Compound	Symmetry	Method	Remark	Result
amorphous Si65Al21B14 oxynitride with 53% N	-	r²SCAN	a learned potential made the glass	static dielectric constant 6.880
Y6Sn2BiTe3	C2/m, #12	r²SCAN+rVV10	-	unscreened plasma energy of free electrons 3.02 eV; least unscreened plasma energy over polarisations 2.93 eV; lowest plasmon 0.70 eV; width of clear window above plasmon 0.00 eV; sunlight absorbed by an opaque piece 61 %; daylight through a 10 nm film 38 %